With r2SCAN with spin–orbit coupling, we obtain for electrons in BaZnSbF (P4/nmm) (remark: The undoped crystal's own electrons and holes change the coefficient by 10 μV/K or more up to 10²⁰ per cm³ at 300 K, up to 10²⁰ at 600 K and up to 10²⁰ at 900 K, and the second set's often at heavier doping and lower temperature too. Those values, of which some even have their sign reversed, hang on the overlap, and on giving electrons and holes the same relaxation time. r2SCAN can close a real gap) a Seebeck coefficient at 600 K and a carrier concentration of 1e+18 cm⁻³ of 0 μV K⁻¹, a Seebeck coefficient at 600 K and a carrier concentration of 1e+19 cm⁻³ of -2 μV K⁻¹ and a Seebeck coefficient at 600 K and a carrier concentration of 1e+20 cm⁻³ of -16 μV K⁻¹. Calculations on positive charge carriers (holes) in Ba2ZnTeO6 (Fm-3m, #225) with r2SCAN with spin–orbit coupling yield a Seebeck coefficient at 600 K and a carrier concentration of 1e+18 cm⁻³ of 816 μV K⁻¹, a Seebeck coefficient at 600 K and a carrier concentration of 1e+19 cm⁻³ of 618 μV K⁻¹, a Seebeck coefficient at 600 K and a carrier concentration of 1e+20 cm⁻³ of 419 μV K⁻¹ and a Seebeck coefficient at 600 K and a carrier concentration of 1e+21 cm⁻³ of 223 μV K⁻¹. Calculations on electrons in Ge5As2Te8 (P-3m1) with HSE06 with spin–orbit coupling yield a Seebeck coefficient at 600 K and a carrier concentration of 1e+20 cm⁻³ of -151 μV K⁻¹. Calculations on positive charge carriers (holes) in BaAu2SnSe3S (P1, #1) with r2SCAN with spin–orbit coupling (remark: The undoped crystal's own electrons and holes change the coefficient by 10 μV/K or more up to 10¹⁸ per cm³ at 900 K, and the second set's often at heavier doping and lower temperature too. Those values hang on the gap, and on giving electrons and holes the same relaxation time. r2SCAN usually makes a gap too narrow. HSE06 gives these bands a gap of 1.29 eV) yield a Seebeck coefficient at 600 K and a carrier concentration of 1e+18 cm⁻³ of 529 μV K⁻¹, a Seebeck coefficient at 600 K and a carrier concentration of 1e+19 cm⁻³ of 333 μV K⁻¹, a Seebeck coefficient at 600 K and a carrier concentration of 1e+20 cm⁻³ of 149 μV K⁻¹ and a Seebeck coefficient at 600 K and a carrier concentration of 1e+21 cm⁻³ of 35 μV K⁻¹. Calculations on positive charge carriers (holes) in Cs2UO4 (I4/mmm, #139) with HSE06 with spin–orbit coupling yield a Seebeck coefficient at 600 K and a carrier concentration of 1e+18 cm⁻³ of 668 μV K⁻¹, a Seebeck coefficient at 600 K and a carrier concentration of 1e+19 cm⁻³ of 471 μV K⁻¹, a Seebeck coefficient at 600 K and a carrier concentration of 1e+20 cm⁻³ of 281 μV K⁻¹ and a Seebeck coefficient at 600 K and a carrier concentration of 1e+21 cm⁻³ of 126 μV K⁻¹. Calculations on mobile electrons in Ba3NF3 (P2_1/m, #11) with HSE06 with spin–orbit coupling yield a Seebeck coefficient at 600 K and a carrier concentration of 1e+18 cm⁻³ of -582 μV K⁻¹, a Seebeck coefficient at 600 K and a carrier concentration of 1e+19 cm⁻³ of -384 μV K⁻¹, a Seebeck coefficient at 600 K and a carrier concentration of 1e+20 cm⁻³ of -190 μV K⁻¹ and a Seebeck coefficient at 600 K and a carrier concentration of 1e+21 cm⁻³ of -59 μV K⁻¹. With r2SCAN with spin–orbit coupling, we obtain for positive charge carriers (holes) in Bi2Mg4O9 (P-3c1, #165) a Seebeck coefficient at 600 K and a carrier concentration of 1e+18 cm⁻³ of 833 μV K⁻¹, a Seebeck coefficient at 600 K and a carrier concentration of 1e+19 cm⁻³ of 635 μV K⁻¹, a Seebeck coefficient at 600 K and a carrier concentration of 1e+20 cm⁻³ of 437 μV K⁻¹ and a Seebeck coefficient at 600 K and a carrier concentration of 1e+21 cm⁻³ of 240 μV K⁻¹. Calculations on positive charge carriers (holes) in Sr(SCN)2 (C2/c, #15) with HSE06 with spin–orbit coupling yield a Seebeck coefficient at 600 K and a carrier concentration of 1e+18 cm⁻³ of 737 μV K⁻¹, a Seebeck coefficient at 600 K and a carrier concentration of 1e+19 cm⁻³ of 539 μV K⁻¹, a Seebeck coefficient at 600 K and a carrier concentration of 1e+20 cm⁻³ of 342 μV K⁻¹ and a Seebeck coefficient at 600 K and a carrier concentration of 1e+21 cm⁻³ of 151 μV K⁻¹. Calculations on mobile electrons in ZnIn2Te2S2 (P1, #1) with r2SCAN with spin–orbit coupling yield a Seebeck coefficient at 600 K and a carrier concentration of 1e+18 cm⁻³ of -369 μV K⁻¹, a Seebeck coefficient at 600 K and a carrier concentration of 1e+19 cm⁻³ of -185 μV K⁻¹ and a Seebeck coefficient at 600 K and a carrier concentration of 1e+20 cm⁻³ of -93 μV K⁻¹. With HSE06 with spin–orbit coupling, we obtain for holes in Cs2Hg3S4 (Ibam) (remark: The holes are so heavy that they may hop rather than move in bands, which the calculation assumes) a Seebeck coefficient at 600 K and a carrier concentration of 1e+18 cm⁻³ of 807 μV K⁻¹, a Seebeck coefficient at 600 K and a carrier concentration of 1e+19 cm⁻³ of 609 μV K⁻¹, a Seebeck coefficient at 600 K and a carrier concentration of 1e+20 cm⁻³ of 411 μV K⁻¹ and a Seebeck coefficient at 600 K and a carrier concentration of 1e+21 cm⁻³ of 218 μV K⁻¹. Calculations on electrons in AgIn3As2S2 (P-4m2) with HSE06 with spin–orbit coupling yield a Seebeck coefficient at 600 K and a carrier concentration of 1e+18 cm⁻³ of -268 μV K⁻¹ and a Seebeck coefficient at 600 K and a carrier concentration of 1e+19 cm⁻³ of -110 μV K⁻¹. With hybrid DFT (HSE06), we obtain for holes in CsNdS2 (R-3m) a Seebeck coefficient at 600 K and a carrier concentration of 1e+18 cm⁻³ of 708 μV K⁻¹, a Seebeck coefficient at 600 K and a carrier concentration of 1e+19 cm⁻³ of 510 μV K⁻¹, a Seebeck coefficient at 600 K and a carrier concentration of 1e+20 cm⁻³ of 318 μV K⁻¹ and a Seebeck coefficient at 600 K and a carrier concentration of 1e+21 cm⁻³ of 158 μV K⁻¹. With HSE06 with spin–orbit coupling, we obtain for holes in CaIn2S4 (Cccm) a Seebeck coefficient at 600 K and a carrier concentration of 1e+18 cm⁻³ of 673 μV K⁻¹, a Seebeck coefficient at 600 K and a carrier concentration of 1e+19 cm⁻³ of 475 μV K⁻¹, a Seebeck coefficient at 600 K and a carrier concentration of 1e+20 cm⁻³ of 281 μV K⁻¹ and a Seebeck coefficient at 600 K and a carrier concentration of 1e+21 cm⁻³ of 111 μV K⁻¹. Calculations on mobile electrons in E-phase TiNiSi with r2SCAN with spin–orbit coupling (remark: The undoped crystal's own electrons and holes change the coefficient by 10 μV/K or more up to 10²⁰ per cm³ at 300 K, up to 10²¹ at 600 K and up to 10²¹ at 900 K, and the second set's often at heavier doping and lower temperature too. Those values hang on the overlap, and on giving electrons and holes the same relaxation time. HSE06 gives these bands no gap) yield a Seebeck coefficient at 600 K and a carrier concentration of 1e+18 cm⁻³ of -30 μV K⁻¹, a Seebeck coefficient at 600 K and a carrier concentration of 1e+19 cm⁻³ of -30 μV K⁻¹, a Seebeck coefficient at 600 K and a carrier concentration of 1e+20 cm⁻³ of -36 μV K⁻¹ and a Seebeck coefficient at 600 K and a carrier concentration of 1e+21 cm⁻³ of -71 μV K⁻¹. Calculations on mobile electrons in YScN2 (R-3m, #166) with HSE06 with spin–orbit coupling yield a Seebeck coefficient at 600 K and a carrier concentration of 1e+18 cm⁻³ of -538 μV K⁻¹, a Seebeck coefficient at 600 K and a carrier concentration of 1e+19 cm⁻³ of -341 μV K⁻¹, a Seebeck coefficient at 600 K and a carrier concentration of 1e+20 cm⁻³ of -159 μV K⁻¹ and a Seebeck coefficient at 600 K and a carrier concentration of 1e+21 cm⁻³ of -45 μV K⁻¹. With r2SCAN with spin–orbit coupling, we obtain for positive charge carriers (holes) in AlPS4 (P-42c, #112) a Seebeck coefficient at 600 K and a carrier concentration of 1e+18 cm⁻³ of 690 μV K⁻¹, a Seebeck coefficient at 600 K and a carrier concentration of 1e+19 cm⁻³ of 492 μV K⁻¹, a Seebeck coefficient at 600 K and a carrier concentration of 1e+20 cm⁻³ of 300 μV K⁻¹ and a Seebeck coefficient at 600 K and a carrier concentration of 1e+21 cm⁻³ of 132 μV K⁻¹. With HSE06 with spin–orbit coupling, we obtain for positive charge carriers (holes) in Cu2InGaSe4 (I-4, #82) a Seebeck coefficient at 600 K and a carrier concentration of 1e+18 cm⁻³ of 625 μV K⁻¹, a Seebeck coefficient at 600 K and a carrier concentration of 1e+19 cm⁻³ of 429 μV K⁻¹, a Seebeck coefficient at 600 K and a carrier concentration of 1e+20 cm⁻³ of 244 μV K⁻¹ and a Seebeck coefficient at 600 K and a carrier concentration of 1e+21 cm⁻³ of 108 μV K⁻¹. Calculations on mobile electrons in PrCuO2 (R-3m, #166) with r2SCAN with spin–orbit coupling yield a Seebeck coefficient at 600 K and a carrier concentration of 1e+18 cm⁻³ of -638 μV K⁻¹, a Seebeck coefficient at 600 K and a carrier concentration of 1e+19 cm⁻³ of -440 μV K⁻¹, a Seebeck coefficient at 600 K and a carrier concentration of 1e+20 cm⁻³ of -248 μV K⁻¹ and a Seebeck coefficient at 600 K and a carrier concentration of 1e+21 cm⁻³ of -91 μV K⁻¹. Calculations on positive charge carriers (holes) in Ca2HfTiO6 (P2_1/c, #14) with HSE06 with spin–orbit coupling yield a Seebeck coefficient at 600 K and a carrier concentration of 1e+18 cm⁻³ of 770 μV K⁻¹, a Seebeck coefficient at 600 K and a carrier concentration of 1e+19 cm⁻³ of 572 μV K⁻¹, a Seebeck coefficient at 600 K and a carrier concentration of 1e+20 cm⁻³ of 378 μV K⁻¹ and a Seebeck coefficient at 600 K and a carrier concentration of 1e+21 cm⁻³ of 209 μV K⁻¹. With r2SCAN with spin–orbit coupling, we obtain for mobile electrons in BaAg2Se2 (P-3m1, #164) a Seebeck coefficient at 600 K and a carrier concentration of 1e+18 cm⁻³ of -351 μV K⁻¹, a Seebeck coefficient at 600 K and a carrier concentration of 1e+19 cm⁻³ of -169 μV K⁻¹ and a Seebeck coefficient at 600 K and a carrier concentration of 1e+20 cm⁻³ of -55 μV K⁻¹. Calculations on mobile electrons in BTe (R-3m, #166) with r2SCAN with spin–orbit coupling yield a Seebeck coefficient at 600 K and a carrier concentration of 1e+18 cm⁻³ of -660 μV K⁻¹, a Seebeck coefficient at 600 K and a carrier concentration of 1e+19 cm⁻³ of -464 μV K⁻¹, a Seebeck coefficient at 600 K and a carrier concentration of 1e+20 cm⁻³ of -280 μV K⁻¹ and a Seebeck coefficient at 600 K and a carrier concentration of 1e+21 cm⁻³ of -125 μV K⁻¹. Calculations on positive charge carriers (holes) in Cu2WS4 (P-42m, #111) with r2SCAN with spin–orbit coupling yield a Seebeck coefficient at 600 K and a carrier concentration of 1e+18 cm⁻³ of 724 μV K⁻¹, a Seebeck coefficient at 600 K and a carrier concentration of 1e+19 cm⁻³ of 526 μV K⁻¹, a Seebeck coefficient at 600 K and a carrier concentration of 1e+20 cm⁻³ of 331 μV K⁻¹ and a Seebeck coefficient at 600 K and a carrier concentration of 1e+21 cm⁻³ of 150 μV K⁻¹. With r2SCAN with spin–orbit coupling, we obtain for positive charge carriers (holes) in AgPdO2 (P2/m, #10) (remark: The undoped crystal's own electrons and holes change the coefficient by 10 μV/K or more up to 10¹⁸ per cm³ at 300 K, up to 10²⁰ at 600 K and up to 10²¹ at 900 K, and the second set's often at heavier doping and lower temperature too. Those values, of which some even have their sign reversed, hang on the gap, and on giving electrons and holes the same relaxation time. r2SCAN usually makes a gap too narrow. HSE06 gives these bands a gap of 1.23 eV) a Seebeck coefficient at 600 K and a carrier concentration of 1e+18 cm⁻³ of -116 μV K⁻¹, a Seebeck coefficient at 600 K and a carrier concentration of 1e+19 cm⁻³ of -43 μV K⁻¹, a Seebeck coefficient at 600 K and a carrier concentration of 1e+20 cm⁻³ of 252 μV K⁻¹ and a Seebeck coefficient at 600 K and a carrier concentration of 1e+21 cm⁻³ of 130 μV K⁻¹. With r2SCAN with spin–orbit coupling, we obtain for positive charge carriers (holes) in ZrNiSn half-Heusler (remark: The undoped crystal's own electrons and holes change the coefficient by 10 μV/K or more up to 10¹⁸ per cm³ at 600 K and up to 10²⁰ at 900 K, and the second set's often at heavier doping and lower temperature too. Those values, of which some even have their sign reversed, hang on the gap, and on giving electrons and holes the same relaxation time. HSE06 gives these bands a gap of 0.58 eV) a Seebeck coefficient at 600 K and a carrier concentration of 1e+18 cm⁻³ of 280 μV K⁻¹, a Seebeck coefficient at 600 K and a carrier concentration of 1e+19 cm⁻³ of 501 μV K⁻¹, a Seebeck coefficient at 600 K and a carrier concentration of 1e+20 cm⁻³ of 314 μV K⁻¹ and a Seebeck coefficient at 600 K and a carrier concentration of 1e+21 cm⁻³ of 132 μV K⁻¹. With HSE06 with spin–orbit coupling, we obtain for mobile electrons in Cu3ScS3 (R-3, #148) a Seebeck coefficient at 600 K and a carrier concentration of 1e+18 cm⁻³ of -705 μV K⁻¹, a Seebeck coefficient at 600 K and a carrier concentration of 1e+19 cm⁻³ of -507 μV K⁻¹, a Seebeck coefficient at 600 K and a carrier concentration of 1e+20 cm⁻³ of -311 μV K⁻¹ and a Seebeck coefficient at 600 K and a carrier concentration of 1e+21 cm⁻³ of -132 μV K⁻¹. With r2SCAN with spin–orbit coupling, we obtain for mobile electrons in HfZr3O8 (P1, #1) a Seebeck coefficient at 600 K and a carrier concentration of 1e+18 cm⁻³ of -800 μV K⁻¹, a Seebeck coefficient at 600 K and a carrier concentration of 1e+19 cm⁻³ of -601 μV K⁻¹, a Seebeck coefficient at 600 K and a carrier concentration of 1e+20 cm⁻³ of -404 μV K⁻¹ and a Seebeck coefficient at 600 K and a carrier concentration of 1e+21 cm⁻³ of -214 μV K⁻¹. Calculations on positive charge carriers (holes) in Bi2Ge2Te5 (R3m, #160) with HSE06 with spin–orbit coupling yield a Seebeck coefficient at 600 K and a carrier concentration of 1e+19 cm⁻³ of 14 μV K⁻¹, a Seebeck coefficient at 600 K and a carrier concentration of 1e+20 cm⁻³ of 41 μV K⁻¹ and a Seebeck coefficient at 600 K and a carrier concentration of 1e+21 cm⁻³ of 24 μV K⁻¹. With HSE06 with spin–orbit coupling, we obtain for positive charge carriers (holes) in CdSe2O5 (C2/c, #15) a Seebeck coefficient at 600 K and a carrier concentration of 1e+18 cm⁻³ of 767 μV K⁻¹, a Seebeck coefficient at 600 K and a carrier concentration of 1e+19 cm⁻³ of 569 μV K⁻¹, a Seebeck coefficient at 600 K and a carrier concentration of 1e+20 cm⁻³ of 371 μV K⁻¹ and a Seebeck coefficient at 600 K and a carrier concentration of 1e+21 cm⁻³ of 178 μV K⁻¹. With r2SCAN with spin–orbit coupling, we obtain for holes in AuAlTe2 (Ibam) a Seebeck coefficient at 600 K and a carrier concentration of 1e+18 cm⁻³ of 496 μV K⁻¹, a Seebeck coefficient at 600 K and a carrier concentration of 1e+19 cm⁻³ of 301 μV K⁻¹, a Seebeck coefficient at 600 K and a carrier concentration of 1e+20 cm⁻³ of 131 μV K⁻¹ and a Seebeck coefficient at 600 K and a carrier concentration of 1e+21 cm⁻³ of 51 μV K⁻¹. Calculations on holes in SrPtSi (P213) with r2SCAN with spin–orbit coupling (remark: The undoped crystal's own electrons and holes change the coefficient by 10 μV/K or more up to 10²¹ per cm³ at 300 K, up to 10²¹ at 600 K and up to 10²¹ at 900 K, and the second set's often at heavier doping and lower temperature too. Those values hang on the overlap, and on giving electrons and holes the same relaxation time. HSE06 gives these bands no gap) yield a Seebeck coefficient at 600 K and a carrier concentration of 1e+18 cm⁻³ of 14 μV K⁻¹, a Seebeck coefficient at 600 K and a carrier concentration of 1e+19 cm⁻³ of 14 μV K⁻¹, a Seebeck coefficient at 600 K and a carrier concentration of 1e+20 cm⁻³ of 14 μV K⁻¹ and a Seebeck coefficient at 600 K and a carrier concentration of 1e+21 cm⁻³ of 15 μV K⁻¹. With HSE06 with spin–orbit coupling, we obtain for mobile electrons in fluorite CaF2 a Seebeck coefficient at 600 K and a carrier concentration of 1e+18 cm⁻³ of -508 μV K⁻¹, a Seebeck coefficient at 600 K and a carrier concentration of 1e+19 cm⁻³ of -312 μV K⁻¹ and a Seebeck coefficient at 600 K and a carrier concentration of 1e+20 cm⁻³ of -134 μV K⁻¹. With r2SCAN with spin–orbit coupling, we obtain for mobile electrons in NdRuAsO (P4/nmm, #129) (remark: The undoped crystal's own electrons and holes change the coefficient by 10 μV/K or more up to 10²¹ per cm³ at 300 K, up to 10²¹ at 600 K and up to 10²¹ at 900 K, and the second set's often at heavier doping and lower temperature too. Those values, of which some even have their sign reversed, hang on the overlap, and on giving electrons and holes the same relaxation time. r2SCAN can close a real gap. In the DFT code and without spin-orbit coupling, HSE06 gives these bands no gap) a Seebeck coefficient at 600 K and a carrier concentration of 1e+18 cm⁻³ of 4 μV K⁻¹, a Seebeck coefficient at 600 K and a carrier concentration of 1e+19 cm⁻³ of 4 μV K⁻¹, a Seebeck coefficient at 600 K and a carrier concentration of 1e+20 cm⁻³ of 4 μV K⁻¹ and a Seebeck coefficient at 600 K and a carrier concentration of 1e+21 cm⁻³ of 4 μV K⁻¹.